First-principles data

Ni₂MgO₄ (P2/m) by r2SCAN+U => unit cell volume 69.79 Å³, number of formula units Z 1, volume per atom 9.970 Å³
AlAu₂ (Cmc2₁) by r2SCAN meta-GGA => cell volume V (Z = 8) 402.7 Å³, volume per atom 16.78 Å³
simple cubic bismuth by rSCAN => unit cell volume 34.54 Å³, number of atoms in the cell 1, volume per atom 34.54 Å³
BeZnSeTe (P3m1) by PET-OMat-S+D3(BJ) (machine-learned potential) => volume of the unit cell (4 atoms) 88.75 Å³, volume per atom 22.19 Å³
Zn₄Ir₂La (I4/mmm) by r2SCAN meta-GGA => unit cell volume (Z = 2) 228.1 Å³
NiIrSrB₂ (I-4m2) by MACE-MPA-0 (machine-learned potential) => unit cell volume 155.1 Å³, number of formula units Z 2
Pt₈Fe (I4/mmm) by MEAM (force field) => conventional cell volume (18 atoms) 264.4 Å³, volume per atom 14.69 Å³
AuLi₂Ge (F-43m) by DFT (PBEsol) => cell volume 235.1 Å³, number of atoms in the cell 16
In3GaAlP5 (Cm) by r2SCAN meta-GGA => unit-cell volume 469.1 Å³, number of formula units Z 2
Mo₃S₄SeTe (Cm) by rVV10 => unit cell volume 367.1 Å³, number of atoms in the cell 18, volume per atom 20.39 Å³
magnesium orthovanadate (Cmce) by DFT (PBEsol) => volume of the conventional unit cell (52 atoms) 572.4 Å³
calciborite (calcium metaborate) by r2SCAN meta-GGA => volume of the unit cell 579.0 Å³, number of atoms in the cell 56